Calculated properties

1. Y2MgNi4Ga3 (P-4m2, #115): DFT (r2SCAN) (remark: metallic, and in good metals electrons carry most of the heat) bulk/shear modulus ratio 3.52, P-wave velocity V_P 4.74 km/s, transverse sound velocity 2.15 km/s, mean sound velocity v_m 2.43 km/s, Debye characteristic temperature 284 K, κ_min 0.78 W/mK
2. Ti5WPd4 (P4/mmm): r2SCAN + spin-orbit coupling magnetic anisotropy constant K -0.33 MJ/m³, magnetocrystalline anisotropy energy -0.11 meV per magnetic atom, magnetization due to electron spin 0.10 T
3. Sr2GaIrO6 (P21/c, #14): hybrid DFT (HSE06) calculated smallest direct gap 1.49 eV
4. layered double perovskite La2CuSnO6: DFT (r2SCAN) T_N 195 K, molecular-field ordering temperature 376 K, Weiss temperature -190 K, magnon energy bandwidth 337 meV, fastest spin-wave speed 130 km/s
5. HgInAsSe(0001) (R3m, #160), half a plane of Hg termination above Se: r2SCAN+rVV10 WF 5.5 eV
6. CoP3O9 (P-1): r2SCAN+U average Co Bader charge 1.90 e, average P Bader charge 3.88 e, average O Bader charge -1.50 e
7. Ac3Cu2RuO9 (C2/m): r2SCAN+U plasma frequency 0.27 eV, root-mean-square Fermi velocity 1.14 ×10⁵ m/s, ρ_0λ product 929 ×10⁻¹⁶ Ω m², minimum plasma energy ħω_p 0.11 eV, ω_p,max 0.37 eV, resistivity–mean free path product along the best axis 548 ×10⁻¹⁶ Ω m²
8. Mg2AuGe (P4/mmm, #123): DFT (r2SCAN) Im ε_inter at ħω = 0.5 eV 37, Im ε_inter at ħω = 0.75 eV 16, Im ε_inter at ħω = 1 eV 18, Im ε_inter at ħω = 1.25 eV 30, Im ε_inter at ħω = 1.5 eV 23, Im ε_inter at ħω = 2 eV 7.9
9. Cs2Cd2SPo2 (C2/m), +3% uniaxial strain along [001]: DFT (r2SCAN) calculated min. direct gap 1.434 eV
10. GaRuO4 (P21/c, #14), temperature: 300 K: DFT (r2SCAN) third- to second-order force ratio F_3/F_2 in percent at classical thermal displacements 14, percent of heat-carrying phonon scattering due to four-phonon processes 4, tunnelling contribution as a percentage of thermal conductivity 3
11. Zr24.2Y7.3Hf3.1O65.5 glass: r2SCAN+rVV10 (remark: a learned potential made the glass) volumetric mass density 5.80 g/cc
12. Mg(NO3)2 (Pa-3), (110) surface, ending in half a plane of O over half a plane of O and NO, from the bulk band edges: DFT (r2SCAN) surface IP 8.5 eV
13. GdZn3 (Pnma), (011) surface: DFT (r2SCAN) specific surface energy 1.3 J/m²
14. C8H20N6S2 (Cc, #9): r2SCAN+rVV10 shifted to the HSE06 gap b-axis refractive index at 589 nm 1.71, principal refractive index at 589 nm (47° from a) 1.71, refractive index at 589 nm at 42° to the c axis 1.75
15. Ag2Mo2O7 (C2/m, #12): DFT (r2SCAN) mean Bader atomic volume of silver 19.5 Å^3, mean Bader atomic volume of molybdenum 11.0 Å^3, mean Bader atomic volume of oxygen 16.0 Å^3
16. Cs2YbIBrCl2 (I4mm, #107): r2SCAN+rVV10 E_form -2.3 eV/atom
17. Co2RhAl (P4/mmm, #123): DFT (PBEsol) (remark: doubtful: the cell is unstable against strain in DFT) elastic stiffness c11 229.3 GPa, elastic stiffness c12 247.2 GPa, elastic stiffness c13 163.3 GPa, elastic stiffness c33 223.1 GPa, elastic stiffness c44 105.5 GPa
18. V2Sb (I4/mmm, #139): PET-OMat-S (machine-learned potential) min. optical phonon freq. at Γ (imag. as negative) 158.6 cm⁻¹
19. LaIrCN (P4/nmm): DFT (r2SCAN) optical dielectric constant (real part, 633 nm) 8.5, ε″(633 nm) 4.6
20. FeRh8Pt2 (C2/m, #12): DFT (r2SCAN) elastic stiffness constant C46 -2.0 GPa
21. NbGe (P212121, #19): DFT (r2SCAN) CIE L* 76, a* value 2, b* value 3, C* value in CIELAB color space 3
22. Y3Pd2Ga7 (Cmmm): DFT (r2SCAN) average Y Bader charge 1.66 e, average Pd Bader charge -1.25 e, average Ga Bader charge -0.35 e
23. BiO(NO3) (Aem2): r2SCAN+rVV10 (remark: without LO-TO splitting) highest optical phonon frequency at Γ 1627 cm⁻¹
24. InGeSe3 (P-31m, #162): r2SCAN+rVV10 electron band mass 0.14 m₀
25. t-HfO2, +1.8% shear deformation between [001] and [110]: DFT (PBEsol) min. optical phonon freq. at Γ (imag. as negative) 102.3 cm⁻¹
26. SnAs, (10-10)-oriented slab, thickness t ≈ 10 Å: DFT (PBEsol) (remark: doubtful) near-Fermi-level density of states (DOS, window half-width ≈ 0.2 eV) 0.453 states/eV per atom
27. CrPd4Pt3 (Immm, #71): DFT (r2SCAN) density of states at the Fermi energy 1.41 per eV per atom
28. L12 TiIr3: DFT-LDA near-Fermi-level density of states (DOS, window half-width ≈ 0.4 eV) 0.749 states/eV per atom
29. La3RhIrPdSn3 (P-6, #174): DFT (r2SCAN) avg. Im ε_inter for λ from 800 to 2500 nm 20
30. Na2Zn(OH)4(10-1) (P21/c, #14), NaO termination above H: DFT (r2SCAN) position of filled surface states above the valence band edge 0.15 eV, isotropic surface stress f (tensile positive) 0.1 N/m
31. Tutton salt Cs2Mn(SO4)2·6H2O(010), O termination above OH: r2SCAN+U out-of-plane displacement of outer oxygen atoms (positive away from the slab centre) -0.02 Å
32. TaMo6 (R-3m, #166), under biaxial strain of +1% in the (0001) plane: r2SCAN+SOC near-Fermi-level density of states (DOS, window half-width ≈ 0.2 eV) 0.483 states/eV per atom, elastic strain energy 3.888 meV atom⁻¹, mean biaxial stress (tension positive) 3.886 GPa